According to r2SCAN, orthorhombic YOF (space group No. 70) has an elastic constant (C11) of 172 GPa, an elastic constant (C12) of 108 GPa, an elastic constant (C13) of 82.1 GPa, an elastic constant (C22) of 225 GPa, an elastic constant (C23) of 111 GPa and an elastic constant (C33) of 238 GPa.
At the r2SCAN level, tetragonal CaAgAsO4 (space group No. 82) shows an energy above hull of 110 meV/atom, a cohesive energy of 4.47 eV/atom and a density of 3.84 g/cm³.
According to HSE06, cubic Rb2LiPuCl6 (space group No. 225) has a calculated least direct gap of 3.74 eV.
According to r²SCAN+U, orthorhombic LiNiIrO4 (space group No. 74) has an electron mass (along c) of 0.23 m_e, an electron mass (along a) of 1.8 m_e and an electron mass (along b) of 9.1 m_e.
According to r²SCAN + SOC, orthorhombic CaCu2O4 (space group No. 53) (remark: The undoped crystal's own electrons and holes change the coefficient by 10 μV/K or more up to 10¹⁹ per cm³ at 900 K, and the second set's often at heavier doping and lower temperature too. Those values, of which some even have their sign reversed, hang on the gap, and on giving electrons and holes the same relaxation time. r2SCAN usually makes a gap too narrow) has a undoped conductivity over relaxation time (600 K) of 0.00029 ×10¹⁸ per Ω m s and a undoped conductivity over relaxation time (900 K) of 0.020 ×10¹⁸ per Ω m s.
At the r²SCAN+rVV10 level, monoclinic C17H13ClO2 (space group No. 4) shows an electron effective mass of 3.80 m_e.
At the r2SCAN level, the 119Sn Mössbauer spectrum of IrAu2Sn6 (space group Immm) shows a mean isomer shift against CaSnO3 or SnO2 of 2.32 mm/s.
At the r2SCAN level, tetragonal CaPtGeSi2 (space group No. 107) shows a field gradient Vzz (Ca) of 0.75 ×10²¹ V/m², a field gradient's asymmetry (Ca) of 0.00, a quadrupole coupling size (Ca) of 0.736 MHz, a highest NQR line (Ca) of 0.158 MHz, a field gradient Vzz (Ge) of -8.18 ×10²¹ V/m² and a field gradient's asymmetry (Ge) of 0.00.
According to r²SCAN+D3(BJ), monoclinic CsKScBiSe4 (space group No. 10) has a static dielectric constant of 20.
At the r²SCAN + SOC level, tetragonal KPaOS2 (space group No. 123) shows a r2SCAN gap with the coupling of 1.39 eV.
At the r2SCAN level, TlPb8O4Br9 (space group P4/n) shows a r2SCAN gap without the coupling of 3.24 eV.
At the r²SCAN+U shifted to the HSE06 gap level, orthorhombic Pr2NiO4 (space group No. 64) shows a refractive index at long wavelengths of 2.13, an electronic permittivity of 4.52, a refractive index at 589 nm of 2.18, a birefringence at long wavelengths of 0.098, a birefringence at 589 nm of 0.103 and a Abbe number of 32.
At the HSE06 level, rhombohedral Na2HgMnBr6 (space group No. 146) shows a sizes of the largest moments within atomic spheres (Mn) of 4.54 μB.
At the SevenNet-l3i5 (machine-learned potential) level, rhombohedral CsScSe2 (space group No. 166) shows a bulk modulus of 37 GPa.
According to r2SCAN, trigonal CeCuSbH (space group No. 156) has a volume of 19 Å³/atom.
At the HSE06 level, C_O in orthorhombic MgSO4 (space group No. 62) (Wyckoff position 8d at (0.12, 0.07, 0.34)) shows a transition level above valence band (+2/+1) of 2.64 eV, a transition level below conduction band (+2/+1) of 5.21 eV, a transition level above valence band (+1/0) of 3.40 eV, a transition level below conduction band (+1/0) of 4.44 eV, a transition level above valence band (0/-1) of 4.64 eV and a transition level below conduction band (0/-1) of 3.20 eV.